1. m-Nb$_{12}$O$_{29}$: r2SCAN magnetisation 0.029 T, spin polarisation at Fermi level 57 %